formula; symmetry; theory; calculated bandgap energy [eV]
K2NbO4H; P1; HSE06; 3.4